DFT results

With DFT (PBE), we obtain for t-HfO₂ a ⟨ε∞⟩ of 5.024, a long-wavelength index of refraction (isotropic average) of 2.241 and a refractive index difference ne − no of -0.119. In experiments on HfO2 (phase not stated), the electronic permittivity is 4 (from refractive index squared) and the refractive index is 2.122 (at 589 nm).
With DFT (PBE), we obtain for rutile O₂Ti a ⟨ε∞⟩ of 7.927 and a long-wavelength index of refraction (isotropic average) of 2.815. Experiment gives it an electronic permittivity of 7.37 (rutile, weighted mean over directions) and a refractive index of 2.6 (rutile, single crystal, at 1000 nm).
Calculations on beryllium cadmium zinc telluride (BeCdZnTe₃) in P3m1, No. 156 with DFT (PBEsol) (remark: doubtful) yield a ⟨ε∞⟩ of 8.566 and a long-wavelength index of refraction (isotropic average) of 2.927.
With DFT (PBEsol), we obtain for the Ti-Pd-Pt-Sn compound Ti₄PdPt₃Sn₄ in P4̄3m, No. 215 (fixed Ti₄PdPt₃Ge₄ cell) (remark: doubtful) a ⟨ε∞⟩ of 18.90 and a long-wavelength index of refraction (isotropic average) of 4.348.
Calculations on rubidium potassium hydride (RbK₃H₄) in Pm3̄m, No. 221 with DFT (PBEsol) yield a ⟨ε∞⟩ of 2.878, a long-wavelength index of refraction (isotropic average) of 1.696 and a refractive index difference ne − no of 0.000.
Calculations on Ba₂ClF₃ in Pn3̄m, No. 224 with DFT (PBEsol) yield a ⟨ε∞⟩ of 2.580, a long-wavelength index of refraction (isotropic average) of 1.606 and a refractive index difference ne − no of 0.000.